Calculated properties

Within r2SCAN, Co2HfIn (P4/mmm) is found to have a states at the Fermi level of 0.45 per eV per atom.